First-principles data

When CrS2 [Pa-3] is calculated with MACE-MPA-0 (machine-learned potential), the unit cell volume (12 atoms) is 190.2 Å³. We ran r2SCAN+D3(BJ) on BaIn2O4 [I4/mmm] and found that its unit cell volume (Z = 2) is 206.0 Å³. We ran r2SCAN+U on Fe₆Co₃Ge₃O₁₆ [Cm] and found that its volume of the unit cell is 597.5 Å³, its number of atoms in the cell is 56 and its volume per atom is 10.67 Å³. We ran r²SCAN on Zn₃Rh [I4/mmm] and found that its volume of the unit cell (8 atoms) is 107.8 Å³. When GaSn [Aem2] is calculated with r²SCAN, the cell volume is 406.9 Å³ and the number of atoms in the cell is 16. When VSe5 [P-1] is calculated with r2SCAN+rVV10, the unit cell volume is 295.3 Å³ and the number of atoms in the cell is 12. We ran r2SCANh on VTi₇Ba₃₁KN₃₂ [P1] and found that its unit-cell volume is 1514 Å³ and its number of formula units Z is 1. When SnIr₄Mg₃ [Im3̄m] is calculated with r²SCAN, the volume of the unit cell (16 atoms) is 242.7 Å³. We ran HSE06 on AlCuPt₂ [Pmmm] and found that its unit cell volume is 55.07 Å³, its number of formula units Z is 1 and its volume per atom is 13.77 Å³. When Zn2SnGePAs3 [P1] is calculated with r2SCAN+D3(BJ), the conventional cell volume is 182.7 Å³ and the number of formula units Z is 1. When In₄PN₃ [P4̄3m] is calculated with PET-OMAD-S (machine-learned potential), the conventional cell volume is 141.6 Å³, the number of atoms in the cell is 8 and the volume per atom is 17.70 Å³. We ran SevenNet-l3i5 (machine-learned potential) on CuDy₂O₄ [I4/mmm] and found that its cell volume V is 175.8 Å³, its number of formula units Z is 2 and its volume per atom is 12.56 Å³. We ran HSE06 on PdBaS₂ [Cmcm] and found that its unit-cell volume (16 atoms) is 413.5 Å³. When LiCrSe2 [P-3m1] is calculated with HSE06, the unit-cell volume is 73.42 Å³ and the number of atoms in the cell is 4. When GeSi₁₀C [P3m1] is calculated with r²SCAN, the conventional cell volume (12 atoms) is 224.8 Å³. We ran PET-MAD-S 1.6 (machine-learned potential) on Cd₄SnSeTe₄ [I4/mmm] and found that its conventional cell volume is 558.6 Å³ and its number of formula units Z is 2. When Zr2NbCo4Ge4 [Imm2] is calculated with r²SCAN, the volume of the conventional unit cell (Z = 2) is 317.1 Å³. When Hg6Se5Te [P3m1] is calculated with Stillinger-Weber (force field), the volume of the unit cell (12 atoms) is 348.2 Å³. When Cs₃SbS₂F₄ [P1] is calculated with r2SCAN+rVV10, the conventional cell volume (20 atoms) is 530.4 Å³ and the volume per atom is 26.52 Å³. When TiSi₃C₄ [P3m1] is calculated with GAM, the conventional cell volume (8 atoms) is 87.49 Å³. When TaZrPb₂O₆ [R3m] is calculated with r²SCAN, the cell volume V (hexagonal axes, Z = 3) is 418.4 Å³. We ran GGA-PBE on TaRb₂Cl₆ [Fm3̄m] and found that its cell volume V (36 atoms) is 1097 Å³. We ran r²SCAN on Li3(NH2)2Br [Immm] and found that its volume of the conventional unit cell (20 atoms) is 231.4 Å³. We ran r²SCAN on CrSmO₄ [I4₁/amd] and found that its volume of the unit cell is 338.4 Å³ and its number of formula units Z is 4. We ran SevenNet-l3i5 (machine-learned potential) on MnKAgTe₂ [I4̄m2] and found that its volume of the unit cell (Z = 2) is 309.9 Å³ and its volume per atom is 30.99 Å³. When Mn₂PaP₂ [Pnma] is calculated with GGA-PBE, the conventional cell volume is 310.2 Å³ and the number of formula units Z is 4. When tetragonal Mo2B [I4/mcm] is calculated with MACE-MPA-0 (machine-learned potential), the unit-cell volume (Z = 4) is 144.4 Å³. When PtTiHf₂S₈ [P2/m] is calculated with r2SCAN+D3(BJ), the volume of the conventional unit cell (12 atoms) is 248.0 Å³ and the volume per atom is 20.66 Å³. When Sn₃Ge₂S₁₀ [P3̄m1] is calculated with rVV10, the unit cell volume is 334.3 Å³ and the number of atoms in the cell is 15. We ran GGA-PBEsol on Ca₃SiO₄Br₂ [P1̄] and found that its cell volume (Z = 2) is 350.8 Å³ and its volume per atom is 17.54 Å³. When Sr₄O₄Se₃ [Pm] is calculated with r²SCAN, the volume of the unit cell (Z = 1) is 243.5 Å³. When Fe₄Cs₃S₆ [C2/m] is calculated with r²SCAN, the cell volume (Z = 2) is 673.9 Å³.